r2SCAN with HSE06 band edges run on calcium orthostannate in Pbam, #55, lanthanum substitutional on calcium (LaCa), under the most favorable growth conditions for the defect finished: formation energy with Fermi level in mid gap = -0.43 eV